DFT results

formula, symmetry, functional, remark, highest optical phonon frequency at Γ [cm-1]
Na2In2S3Te, C2, r2SCAN, without LO-TO splitting, 326